## 8H-zinc sulfide(10-10) surface [No. 186], top layer a half layer of Zn2S2, then Zn3S3, from the bulk band edges
HSE06 hybrid DFT results
conduction band minimum below the vacuum level: 3.64 eV
experiment: ZnS (zincblende, F-43m): surface electron affinity 3.9 eV

## SnSr2S4(110) surface [No. 40], top layer S, then 3 S, from the bulk band edges
r2SCAN+rVV10 results
conduction band minimum below the vacuum level: 3.73 eV

## Mg2CuO3(20-1) surface [No. 12], top layer O, then Mg, from the bulk band edges
HSE06 hybrid DFT results
conduction band minimum below the vacuum level: 1.90 eV

## CoSrGe2O6(11-1) surface [No. 15], top layer SrO, then O, from the bulk band edges
r2SCAN+U results
conduction band minimum below the vacuum level: 2.52 eV

## Al3BNP3 [Cm], (010) surface, 7.0 Å film
r2SCAN meta-GGA results
conduction band minimum below the vacuum level: 4.08 eV

## ReBa2O5(101) surface [No. 62], top layer 2 O, then Ba, from the bulk band edges
r2SCAN meta-GGA results
conduction band minimum below the vacuum level: 2.15 eV

## Nb6Mg3O11(01-11) surface [No. 164], top layer a half layer of Mg, then Nb, from the bulk band edges
HSE06 hybrid DFT results
conduction band minimum below the vacuum level: 1.99 eV

## ordered MgTe0.25Se0.75(11-20) surface [No. 160], top layer Mg4TeSe3, then Mg4TeSe3, from the bulk band edges
r2SCAN+rVV10 results
conduction band minimum below the vacuum level: 3.44 eV

## ZnCd2Se3(010) surface [No. 44], 6.3 Å thick film
HSE06 hybrid DFT results
conduction band minimum below the vacuum level: 3.65 eV

## InSrP(100) surface [No. 129], 4.3 Å thick film
DFT (PBEsol) results
conduction band minimum below the vacuum level: 3.39 eV

## Zn3(HPO4)(SeO3)2·H2O(011) surface [No. 2], top layer ZnHSe, then O, from the bulk band edges
HSE06 hybrid DFT results
conduction band minimum below the vacuum level: 1.60 eV

## scheelite-type scandium vanadate(101) surface [No. 88], top layer O, then O, V and O, from the bulk band edges
r2SCAN meta-GGA results
conduction band minimum below the vacuum level: 6.69 eV